- monoclinic potassium cerium thorium selenide (K3CeTh2Se6) (C2/m): r2SCAN+rVV10 ΔHf -1.85 eV/atom
- tetragonal Cs2SeBr2Cl4 (I4/mmm): r2SCAN+rVV10 ΔHf -1.33 eV/atom
- orthorhombic Ba(BrO3)2 (Fdd2): r²SCAN ΔHf -0.74 eV/atom [experiment: Ba(BrO3)2 (phase not stated): formation enthalpy = -171.65 kcal/mol (298 K)]
- tetragonal Hf-Ti-Nb-Sn compound HfTiNbSn (P4mm): r2SCAN+SOC ΔHf -0.29 eV/atom
- rhombohedral silver bromide (AgBr3) (R-3m): vdW-DF-cx (remark: doubtful: it relaxed to a cell whose proportions differ from the given one's by over 8%) ΔHf -0.57 eV/atom
- cubic Li-Ti-Rh-Pb compound LiTiRhPb (F-43m): rSCAN ΔHf -0.48 eV/atom
- rhombohedral NiFe(PO4)2 (R3): r2SCAN+U ΔHf -1.97 eV/atom
- SrCa2In2As4 (C2/m): r2SCAN+D3(BJ) ΔHf -0.99 eV/atom
- monoclinic terbium indium zirconium sulfide (TbInZrS5) (P21/c): r2SCAN+rVV10 ΔHf -1.62 eV/atom
- hexagonal Sr-Ir-In compound SrIr3In2 (P6/mmm): SCAN+rVV10 (remark: doubtful: it includes the strain energy of another functional's geometry) ΔHf -0.15 eV/atom
- rhombohedral cesium zinc cobalt fluoride (Cs3Zn2CoF9) (R-3m): r2SCAN+U ΔHf -2.75 eV/atom
- Fe6Pd12N (R-3m): r²SCAN ΔHf -0.11 eV/atom
- tetragonal Pt-Cu-Ga compound Pt2CuGa (I4/mmm): PBEsol ΔHf -0.49 eV/atom
- rhombohedral Ba-Ca-Mg-In compound BaCa2Mg2In2 (R-3m): r²SCAN ΔHf -0.38 eV/atom
- tetragonal Y-Ag-Al compound YAg4Al2 (I4/mmm): r²SCAN ΔHf -0.25 eV/atom
- Zr3Ru (P4/mmm): r²SCAN ΔHf -0.32 eV/atom